First-principles data

When Fm-3m MnSe(100) on Fm-3m UN2(110) is calculated with r2SCAN+rVV10 with HSE06 band edges, the valence band offset (MnSe relative to UN2) is 0.84 eV and the conduction band offset (MnSe relative to UN2) is 1.69 eV. When DyNiSb(110) covered by KNdTe2(10-14) is calculated with r2SCAN+rVV10 with HSE06 band edges (remark: 4f levels left out), the valence band offset (KNdTe2 relative to DyNiSb) is -1.26 eV and the conduction band offset (KNdTe2 relative to DyNiSb) is -0.107 eV. We ran r2SCAN+rVV10 with HSE06 band edges on copper indium diselenide (103) covered by strontium oxide (100) and found that its valence band offset (SrO relative to CuInSe2) is -0.962 eV and its conduction band offset (SrO relative to CuInSe2) is 3.07 eV. We ran r2SCAN+rVV10 with HSE06 band edges on CaMg2As2(0001) covered by RbLaO2(0001) and found that its valence band offset (RbLaO2 relative to CaMg2As2) is 0.88 eV and its conduction band offset (RbLaO2 relative to CaMg2As2) is 3.78 eV. When titanium dioxide (110) [P4_2/mnm] covered by barium zinc fluoride (010) is calculated with r2SCAN+rVV10 with HSE06 band edges, the valence band offset (BaZnF4 relative to TiO2) is -2.06 eV and the conduction band offset (BaZnF4 relative to TiO2) is 1.73 eV. We ran r2SCAN+rVV10 with HSE06 band edges on lead sulfide (100) covered by MgMoN2(10-12) and found that its valence band offset (MgMoN2 relative to PbS) is 0.717 eV and its conduction band offset (MgMoN2 relative to PbS) is 1.55 eV. When rhombohedral barium titanate (11-20) covered by trigonal silicon nitride (10-10) is calculated with r2SCAN+rVV10 with HSE06 band edges, the valence band offset (Si3N4 relative to BaTiO3) is 1.99 eV and the conduction band offset (Si3N4 relative to BaTiO3) is 4.47 eV. We ran r2SCAN+rVV10 with HSE06 band edges on cubic zinc sulfide (110) covered by copper(I) chloride (110) and found that its valence band offset (CuCl relative to ZnS) is 0.911 eV and its conduction band offset (CuCl relative to ZnS) is -0.130 eV. When aluminum arsenide (110) covered by sodium bismuthate (0001) is calculated with r2SCAN+rVV10 with HSE06 band edges, the valence band offset (NaBiO3 relative to AlAs) is -2.19 eV and the conduction band offset (NaBiO3 relative to AlAs) is -1.54 eV. When Pmc21 AlInN2(010) [wurtzite (10-10)] on C2/c YNbO4(010) is calculated with r2SCAN+rVV10 with HSE06 band edges, the valence band offset (AlInN2 relative to YNbO4) is 2.40 eV and the conduction band offset (AlInN2 relative to YNbO4) is -0.27 eV. We ran r2SCAN+rVV10 with HSE06 band edges on LSO(10-1) covered by cubic cadmium selenide (110) and found that its valence band offset (CdSe relative to Lu2SiO5) is 1.97 eV and its conduction band offset (CdSe relative to Lu2SiO5) is -3.16 eV. We ran HSE06 hybrid DFT on AlInP2(001) [zincblende (100)] covered by zinc selenide (100), lattice match 4 (remark: not checked against measurements) and found that its valence band offset (ZnSe relative to AlInP2) is 0.05 eV and its conduction band offset (ZnSe relative to AlInP2) is 0.22 eV. We ran r2SCAN+rVV10 with HSE06 band edges on I-42d ZnSnP2(110) on F-43m CdTe(110) and found that its valence band offset (ZnSnP2 relative to CdTe) is 0.41 eV and its conduction band offset (ZnSnP2 relative to CdTe) is 0.83 eV. When indium phosphide (100) covered by copper antimony disulfide (001) is calculated with r2SCAN+rVV10 with HSE06 band edges, the valence band offset (CuSbS2 relative to InP) is -0.585 eV and the conduction band offset (CuSbS2 relative to InP) is -0.328 eV. We ran r2SCAN+rVV10 with HSE06 band edges on Ba2OTe(001) covered by silica(001) [P4_12_12], lattice match 2 and found that its valence band offset (SiO2 relative to Ba2OTe) is -3.40 eV and its conduction band offset (SiO2 relative to Ba2OTe) is 1.74 eV. When PZT 50/50 (110) [perovskite (100)] covered by zinc tin phosphide (100) is calculated with r2SCAN+rVV10 with HSE06 band edges, the valence band offset (ZnSnP2 relative to Pb2ZrTiO6) is -0.133 eV. When beryllium selenide (110) covered by barium zirconate (110) is calculated with r2SCAN+rVV10 with HSE06 band edges, the valence band offset (BaZrO3 relative to BeSe) is -2.57 eV and the conduction band offset (BaZrO3 relative to BeSe) is -1.22 eV. We ran r2SCAN+rVV10 with HSE06 band edges on I4/mmm CaO2(001) on Fm-3m CaSe(100) and found that its valence band offset (CaO2 relative to CaSe) is -2.09 eV and its conduction band offset (CaO2 relative to CaSe) is 0.170 eV. When Ga2AsP(112) [zincblende (110)] covered by boron phosphate (100) is calculated with r2SCAN+rVV10 with HSE06 band edges, the valence band offset (BPO4 relative to Ga2AsP) is -6.34 eV and the conduction band offset (BPO4 relative to Ga2AsP) is 1.54 eV. We ran r2SCAN+rVV10 with HSE06 band edges on tetragonal barium titanate (210) covered by RbSmS2(10-14) (remark: 4f levels left out) and found that its valence band offset (RbSmS2 relative to BaTiO3) is 1.13 eV and its conduction band offset (RbSmS2 relative to BaTiO3) is 0.936 eV. We ran r2SCAN+rVV10 with HSE06 band edges on R-3m Ba3P2O8(0001) on P-3m1 La2O2Se(0001) and found that its valence band offset (Ba3P2O8 relative to La2O2Se) is -2.25 eV and its conduction band offset (Ba3P2O8 relative to La2O2Se) is 1.55 eV. We ran r2SCAN+rVV10 with HSE06 band edges on silicon(100) covered by strontium pyroniobate (010), lattice match 4 and found that its valence band offset (Sr2Nb2O7 relative to Si) is -3.51 eV and its conduction band offset (Sr2Nb2O7 relative to Si) is -0.571 eV. We ran r2SCAN+rVV10 with HSE06 band edges on cubic cadmium sulfide (110) covered by beryllium telluride (110) and found that its valence band offset (BeTe relative to CdS) is 1.22 eV and its conduction band offset (BeTe relative to CdS) is 1.50 eV. When Pmc21 ScAlN2(010) [wurtzite (10-10)] on P-31m CdAs2O6(10-12) is calculated with r2SCAN+rVV10 with HSE06 band edges, the valence band offset (ScAlN2 relative to CdAs2O6) is 2.39 eV and the conduction band offset (ScAlN2 relative to CdAs2O6) is 2.38 eV. We ran r2SCAN+rVV10 with HSE06 band edges on indium(I) bromide (111) covered by hexagonal molybdenum ditelluride (0001) and found that its valence band offset (MoTe2 relative to InBr) is -0.570 eV and its conduction band offset (MoTe2 relative to InBr) is -0.667 eV. We ran r2SCAN+rVV10 with HSE06 band edges on strontium zinc oxide (001) covered by molybdenum diselenide (0001) and found that its valence band offset (MoSe2 relative to SrZnO2) is 1.09 eV and its conduction band offset (MoSe2 relative to SrZnO2) is -1.36 eV. When silver indium selenide (110) covered by lanthanum copper oxyselenide (100) is calculated with r2SCAN+rVV10 with HSE06 band edges, the valence band offset (LaCuOSe relative to AgInSe2) is 0.256 eV and the conduction band offset (LaCuOSe relative to AgInSe2) is 2.00 eV. We ran r2SCAN+rVV10 with HSE06 band edges on Ba5Sb4(201) covered by yttrium fluoride (010) and found that its valence band offset (YF3 relative to Ba5Sb4) is -6.94 eV and its conduction band offset (YF3 relative to Ba5Sb4) is 2.66 eV. When C2/m HgCdO2(11-1) on P63/mmc BN(0001) is calculated with r2SCAN+rVV10 with HSE06 band edges, the valence band offset (HgCdO2 relative to BN) is -0.245 eV and the conduction band offset (HgCdO2 relative to BN) is -3.91 eV. We ran r2SCAN+rVV10 with HSE06 band edges on platinum(II) sulfide (101) covered by Sr3BiN(110) and found that its valence band offset (Sr3BiN relative to PtS) is 1.01 eV and its conduction band offset (Sr3BiN relative to PtS) is 0.173 eV. We ran r2SCAN+rVV10 with HSE06 band edges on ScAlN2(010) [wurtzite (10-10)] covered by lutetium oxide (100) and found that its valence band offset (Lu2O3 relative to ScAlN2) is -1.17 eV and its conduction band offset (Lu2O3 relative to ScAlN2) is 0.34 eV. When copper gallium diselenide (110) covered by zinc silicon arsenide (110) is calculated with r2SCAN+rVV10 with dielectric-dependent hybrid r2SCAN band edges (remark: not checked against measurements), the valence band offset (ZnSiAs2 relative to CuGaSe2) is 0.13 eV and the conduction band offset (ZnSiAs2 relative to CuGaSe2) is 0.58 eV.